1. rhombohedral VAlO3 (R32): MACE-MPA-0 (machine-learned potential) cell volume (hexagonal axes, 30 atoms) 289.1 Å³, volume per atom 9.637 Å³
2. BaAs2O4 (R-3m): r²SCAN+D4 cell volume (hexagonal axes, Z = 3) 353.9 Å³
3. InPS4 (I-4): r²SCANh cell volume 298.6 Å³, number of atoms in the cell 12
4. hexagonal LaCuIn (P63/mmc): PET-MAD-S 1.6 (machine-learned potential) (remark: doubtful: the cell's symmetry or starting geometry may have kept it from a lower structure) cell volume 146.8 Å³, number of atoms in the cell 6
5. tetragonal LaRh2Sb2 (P4/nmm): r2SCAN cell volume 218.0 Å³, number of formula units Z 2, volume per atom 21.80 Å³
6. trigonal La2SCl2 (P-3m1): PBE cell volume 153.6 Å³, number of formula units Z 1
7. trigonal CaZrO3 (calcium zirconate) (P3m1): PBE cell volume (5 atoms) 64.60 Å³
8. trigonal PbHgSe2 (P3m1): r2SCAN cell volume 137.4 Å³, number of atoms in the cell 4
9. orthorhombic Ba4Mg2PdAuSn4 (Imm2): PBEsol cell volume 760.2 Å³, number of formula units Z 2
10. tetragonal CaPtZn2 (P4/mmm): r²SCAN+SOC cell volume (4 atoms) 71.45 Å³
11. cubic CoNiSn (F-43m): WC (remark: not the ground state) cell volume (Z = 4) 184.9 Å³
12. monoclinic W3HfO8 (P2/m): r2SCAN cell volume (12 atoms) 138.0 Å³
13. B2 MgAu (Pm-3m): PET-MAD-S 1.6 (machine-learned potential) cell volume (Z = 1) 35.25 Å³
14. orthorhombic CdIn2GeSb2As2 (Fmm2): B1WC cell volume 931.7 Å³, number of atoms in the cell 32
15. orthorhombic LiIn3P2S2 (Fmm2): r2SCAN cell volume 782.4 Å³, number of formula units Z 4
16. monoclinic C5H12N2S (P21/c): HSE06+D3(BJ) cell volume (Z = 4) 715.5 Å³, volume per atom 8.943 Å³
17. tetragonal Fe2CoNi5 (P4/mmm): EAM (force field) cell volume 88.99 Å³, number of atoms in the cell 8, volume per atom 11.12 Å³
18. K4BaSnSe2Te2 (Pm): r2SCAN cell volume 446.9 Å³, number of atoms in the cell 10
19. cubic LaCu5 (F-43m): SevenNet-0 (machine-learned potential) cell volume (24 atoms) 373.7 Å³
20. tetragonal HfPdCuGe2 (I-4m2): N12 cell volume 155.1 Å³, number of atoms in the cell 10
21. hexagonal KYS2 (P63/mmc): PBEsol cell volume 200.5 Å³, number of atoms in the cell 8
22. triclinic Co5F14 (P-1): r²SCAN+U cell volume 227.4 Å³, number of atoms in the cell 19, volume per atom 11.97 Å³
23. trigonal Hf5NbN6 (P-3m1): PBE cell volume (12 atoms) 138.2 Å³
24. GeVF5 (C2/c): r²SCAN+U cell volume 394.5 Å³, number of atoms in the cell 28
25. monoclinic Sc6GeC (P2/m): PBEsol cell volume 171.8 Å³, number of formula units Z 1
26. monoclinic W2Mo5 (C2/m): EAM (force field) cell volume (14 atoms) 220.8 Å³
27. rhombohedral LaCsSe2 (R-3m): PBEsol cell volume (hexagonal axes, 12 atoms) 418.9 Å³, volume per atom 34.91 Å³
28. hexagonal Y3PtAl3Si2 (P-62m): WC cell volume 170.7 Å³, number of formula units Z 1
29. orthorhombic InGaSb2 (C222): r2SCAN cell volume 204.6 Å³, number of formula units Z 2
30. paratellurite (tellurium dioxide): r2SCAN cell volume 179.2 Å³, number of atoms in the cell 12
31. orthorhombic Ba4NiAsO8 (Cmmm): PBEsol cell volume 405.4 Å³, number of atoms in the cell 28
32. rhombohedral PbMo2S4 (R-3m): r2SCAN cell volume (hexagonal axes, 21 atoms) 448.1 Å³, volume per atom 21.34 Å³